Computed values

1. 4H-SiC (space group P63mc), F on C's site next to N on C's site: DFT-HSE06 (remark: shallow levels aren't counted) lowest stable charge state q_min -1 e
2. Ba2Pd4ZnAs3 (space group P-4m2): DFT-r2SCAN ρλ product along the least favorable axis 53.4 ×10⁻¹⁶ Ω m²
3. AgGaSiSe4 (space group I-4), Ga on the Ag site, in the growth that favours it most: r2SCAN+rVV10 with HSE06 band edges (remark: further charges may be stable) midgap formation energy 1.57 eV
4. V2Rh3Pt3 (space group Pmmm): DFT-r2SCAN principal EFG component V_zz at the V site -1.62 ×10²¹ V/m², EFG asymmetry parameter η at the V site 0.75, magnitude of C_Q(V) 2.03 MHz, highest ν_NQR(V) 0.410 MHz